First-principles data

compound & functional & remark & average CN & ΔE$_f$ [eV/atom] \\
\hline
amorphous Sb17Se83 & r²SCAN+rVV10 & a learned potential made the glass & 2.25 & -0.00893 \\